* Fe4NiPt (P3m1): r²SCAN unit cell volume 75.30 Å³, number of formula units Z 1
* InGe2TaO6 (Fm-3m): MACE-MPA-0 (machine-learned potential) unit cell volume (40 atoms) 545.9 Å³
* MgNi3C (Pm-3m): PBE unit cell volume (5 atoms) 55.70 Å³
* Rh4Pt4B (I4/mmm): PBE unit cell volume (18 atoms) 255.1 Å³
* Cu3Sc3SeS5 (P31m): r²SCAN unit cell volume (12 atoms) 256.7 Å³
* ScTi2W (Fm-3m): r²SCAN unit cell volume (Z = 4) 284.8 Å³, volume per atom 17.80 Å³
* hcp Ti: PBE unit cell volume 34.60 Å³, number of atoms in the cell 2
* SbTe5 (P2/m): HSEsol unit cell volume (6 atoms) 188.5 Å³
* Mg3VN2Se2 (Cmcm): r2SCAN+rVV10 unit cell volume (160 atoms) 2458 Å³
* CaTaNbRu3 (I4/mmm): r²SCAN unit cell volume 412.9 Å³, number of formula units Z 4, volume per atom 17.20 Å³
* Ba2AgAuP2 (P-6m2): r2SCAN+rVV10 unit cell volume (6 atoms) 153.2 Å³
* SrAu4Cd2 (I4/mmm): r²SCAN unit cell volume (14 atoms) 295.0 Å³
* KLi5H4At2 (C222): r²SCAN unit cell volume 422.2 Å³, number of formula units Z 2
* GeSi5N8 (F-43m): GFN1-xTB (tight binding) unit cell volume 517.1 Å³, number of formula units Z 4
* TcSn15Ge31Si16O (P1): r²SCAN unit cell volume 1540 Å³, number of atoms in the cell 64
* Tl4C3 (R-3m): LDA unit cell volume (hexagonal axes) 384.9 Å³, number of atoms in the cell 21